First-principles data

With r2SCAN, we obtain for Cs2W(O2)4 (P21/c) a density of states effective mass for electrons of 11 mₑ, an effective density of states at the conduction band edge at 300 K of 9.6e+20 per cm³, an E_CB2 − E_CB1 of 0.00 eV, a valence band DOS mass of 22 mₑ, an effective density of states in the valence band at 300 K of 2.6e+21 per cm³ and a valence-band separation E_v1 − E_v2 of 0.00 eV.

With r2SCAN+rVV10, we obtain for Rb3CaMg2Br9 (P-3m1) a density of states effective mass for electrons of 0.33 mₑ, an effective density of states at the conduction band edge at 300 K of 4.8e+18 per cm³, an E_CB2 − E_CB1 of 0.70 eV, an effective mass of a hole (m*_h) of 1.6 mₑ, a valence band DOS mass of 6.2 mₑ and an effective density of states in the valence band at 300 K of 3.9e+20 per cm³.

With r2SCAN+rVV10, we obtain for Cs2HgSiCl6 (Fm-3m) a density of states effective mass for electrons of 1.2 mₑ, an effective density of states at the conduction band edge at 300 K of 3.2e+19 per cm³, an E_CB2 − E_CB1 of 2.63 eV, an effective mass of a hole (m*_h) of 0.96 mₑ, a valence band DOS mass of 4.0 mₑ and an effective density of states in the valence band at 300 K of 2e+20 per cm³.

With r2SCAN+rVV10, we obtain for Cs3P2Cl9 (P-3m1) a density of states effective mass for electrons of 2.0 mₑ, an effective density of states at the conduction band edge at 300 K of 7.1e+19 per cm³, an E_CB2 − E_CB1 of 0.10 eV, an effective mass of a hole (m*_h) of 0.95 mₑ, a valence band DOS mass of 1.0 mₑ and an effective density of states in the valence band at 300 K of 2.6e+19 per cm³.